DFT results

[r²SCAN] tetragonal FeCo4Al5 (No. 123) (remark: metallic, and in good metals electrons carry most of the heat): bulk over shear modulus = 1.35, longitudinal sound speed = 7.33 km/s, transverse sound speed = 4.48 km/s, mean sound speed = 4.94 km/s, Debye temperature = 650 K, minimum lattice thermal conductivity = 1.8 W/(m K)
[r²SCAN] orthorhombic gallium sesquisulfide (No. 44): bulk over shear modulus = 1.49, longitudinal sound speed = 4.42 km/s, transverse sound speed = 2.63 km/s, mean sound speed = 2.91 km/s, Debye temperature = 309 K, minimum lattice thermal conductivity = 0.69 W/(m K)